C24H30Cl2N6Pd (P-1) / r²SCAN+rVV10 / electron density of states mass: 16 m_e / effective density of conduction states at 300 K: 1.6e+21 per cm³ / distance to the next conduction band: 0.36 eV / hole mass: 18 m_e / hole density of states mass: 16 m_e / effective density of valence states at 300 K: 1.5e+21 per cm³
SrAcMo2O8 (I-4m2) / r²SCAN+U / electron density of states mass: 6.0 m_e / effective density of conduction states at 300 K: 3.7e+20 per cm³ / distance to the next conduction band of its spin: 0.02 eV / hole mass: 8.7 m_e / hole density of states mass: 6.6 m_e / effective density of valence states at 300 K: 4.3e+20 per cm³